Calculated properties

DFT (PBEsol) predicts that IrCuO₃ (space group #12) has a volume of the conventional unit cell of 224.2 Å³ and a number of atoms in the cell of 20.
DFT (PBEsol) gives TiMo₂NbCo₈ (space group #156) a volume of the conventional unit cell of 141.3 Å³ and a number of formula units Z of 1.
DFT (PBE) predicts that BaCrS₂ (space group #63) has a volume of the conventional unit cell of 406.6 Å³ and a number of atoms in the cell of 16.
r2SCAN+rVV10 gives MgNpBr₆ (space group #12) a volume of the conventional unit cell (Z = 2) of 499.7 Å³.
r2SCAN meta-GGA predicts that Sc₂MnNi₃ (space group #194) has a volume of the conventional unit cell of 170.4 Å³ and a number of formula units Z of 2.
PET-MAD-S 1.6 (machine-learned potential) predicts that LiSr₂CuAs₂ (space group #187) has a volume of the conventional unit cell (6 atoms) of 137.4 Å³.
PET-MAD-S 1.6+D3(BJ) (machine-learned potential) predicts that In₄TeS₃ (space group #6) has a volume of the conventional unit cell of 206.6 Å³ and a number of formula units Z of 1.
MACE-MPA-0+D3(BJ) (machine-learned potential) gives BaNbSbO6 (space group Cm) a volume of the conventional unit cell of 292.3 Å³ and a number of atoms in the cell of 18.
vdW-DF-cx gives Hf2Bi2N (space group R-3m) a volume of the conventional unit cell (hexagonal axes) of 314.5 Å³ and a number of formula units Z of 3.
r2SCAN+D3(BJ) predicts that Zr₃TaTe₈ (space group #10) has a volume of the conventional unit cell of 355.4 Å³ and a number of formula units Z of 1.
DFT-LDA gives Ag4TiSe4 (space group I-42m) a volume of the conventional unit cell (18 atoms) of 415.8 Å³.
PET-MAD-S 1.6 (machine-learned potential) predicts that Cs₂ScAgF₆ (space group #225) has a volume of the conventional unit cell of 724.2 Å³ and a number of atoms in the cell of 40.